Compound	Symmetry	Theory	Result
BiRuF6	R-3	r²SCAN	cell volume (hexagonal axes, Z = 3) 356.7 Å³
Mg2AlTaO6	R3	r²SCAN	conventional cell volume (hexagonal axes, Z = 3) 301.5 Å³